With r2SCAN, we obtain for Ca3Au8Bi [R3m] an electrons per atom (filled shells, Au 5d) of 9.8, a band centre from the Fermi level (filled shells, Au 5d) of -4.68 eV, an electrons per atom (filled shells, Bi 6s) of 1.9, a band centre from the Fermi level (filled shells, Bi 6s) of -10.88 eV, an electrons per atom (filled shells, Bi 6p) of 4.0 and a band centre from the Fermi level (filled shells, Bi 6p) of -2.58 eV.

Calculations on Hg3BeS4 [I-42m] with r2SCAN yield a band gap's slope at 300 K (by vibrations at a fixed lattice) of 0.15 meV/K, a band gap's zero point shift (by vibrations at a fixed lattice) of -66 meV and a band gap's shift at 300 K (by vibrations at a fixed lattice) of -3 meV.

With r2SCAN, we obtain for K4Mg3F10 [I4/mmm] a calculated least direct gap of 7.94 eV.

With r2SCAN+rVV10, we obtain for amorphous Si81Zr19 oxide (remark: a learned potential made the glass) a harmonic heat capacity (100 K) of 0.244 J/(g K), a harmonic heat capacity (150 K) of 0.373 J/(g K), a harmonic heat capacity (200 K) of 0.481 J/(g K), a harmonic heat capacity (250 K) of 0.570 J/(g K), a harmonic heat capacity (300 K) of 0.644 J/(g K) and a harmonic heat capacity (400 K) of 0.756 J/(g K).

With r2SCAN+rVV10, we obtain for Ba2Zn2Bi2O [P63/mmc] (temperature: 300 K) a median free path (heat carriers) of 21 nm, a median speed (heat carriers) of 1.6 km/s and a median lifetime (heat carriers) of 13 ps.

With r2SCAN, we obtain for Pd2InBi [P4/mmm] a nearest neighbours (Pd–In) of 2.80 Å and a nearest neighbours (Pd–Bi) of 3.10 Å.

With r2SCAN, we obtain for ordered LaSn0.5Ge0.5 [P21/m] a states at the Fermi level per eV per atom of its element (La 5d) of 1.03, a states at the Fermi level per eV per atom of its element (La 4f) of 0.072, a states at the Fermi level per eV per atom of its element (Sn 5s) of 0.010, a states at the Fermi level per eV per atom of its element (Sn 5p) of 0.27, a states at the Fermi level per eV per atom of its element (Ge 4s) of 0.011 and a states at the Fermi level per eV per atom of its element (Ge 4p) of 0.25.

Calculations on KCuZnF6 [Imma] with r2SCAN yield an electron density of states mass of 3.5 m_e, an effective density of conduction states at 300 K of 1.6e+20 per cm³, a distance to the next conduction band of its spin of 0.00 eV, a hole mass of 2.4 m_e, a hole density of states mass of 2.9 m_e and an effective density of valence states at 300 K of 1.3e+20 per cm³.

With r2SCAN + spin-orbit coupling, we obtain for NHS2O4Cl2 [P21/c] a valence spin splitting of 0.00 meV, a valence spin splitting coefficient α of 0.00 eV Å, a conduction spin splitting of 0.00 meV and a conduction spin splitting coefficient α of 0.00 eV Å.

Calculations on Sc5Mg2Rh2Cu [P4/mbm] with r2SCAN yield an energy of formation of -0.45 eV per atom.

Calculations on La2Cu2O5 [Pbam] with r2SCAN+U yield a largest atomic moment of 0.59 μB, a magnetisation of 0.00 T and a lead of parallel spins over the best other order of -161 meV per magnetic atom.

Calculations on Ag2SbSeS2 [Cmc21] with r2SCAN+rVV10 yield a mean interband ε2 from 800 to 2500 nm of 4.5.